Computed values

Crystal, Symmetry, System, Method, Result, experimental value
PtNa2F4, "P4/mmm, No. 123", -, HSE06, calculated VBM–CBM gap 2.79 eV, -
ZrBCl, "P-3m1, No. 164", -, optB86b-vdW, ΔEf -1.50 eV per atom, -
YbCaCs2F6, "Fm-3m, No. 225", -, PBE, theoretical density 4.98 g/cm3; energy above the convex hull of competing phases 1 meV/atom; cohesive energy Ec 4.57 eV per atom; D(EF) 0.22 per eV per atom, -
CdI2-type CoO2, -, -, r2SCAN+U+rVV10, calculated Eg (direct) 1.68 eV, -
TaNb2, I4/mmm, -, PBEsol, second-order elastic constant C13 146.9 GPa; second-order elastic constant C33 281.1 GPa; second-order elastic constant C44 36.39 GPa; directionally averaged bare plasma frequency 8.328 eV; ab-plane unscreened plasma frequency 8.572 eV; c-axis Drude plasma frequency 7.815 eV, -
hexagonal CdSe, -, -, PBE, calculated Eg^dir 0.550 eV, band gap 1.74 eV (300 K)
Al2MgLa, "Cmmm, No. 65", -, r2SCAN, ΔEf -0.36 eV per atom, -
ordered AlSb0.25As0.75, "P-43m, No. 215", +1.5% biaxial strain in the (001) plane, GFN1-xTB (tight binding), V/N 22.8 Å^3/atom, -